{"formula": "WCoB", "sg": "P21/m", "xc": "DFT-r2SCAN", "lightness in the CIE L*a*b* color space": 81, "CIELAB red-green coordinate a*": 0.00, "CIELAB b*": 2, "metric chroma C*_ab": 2}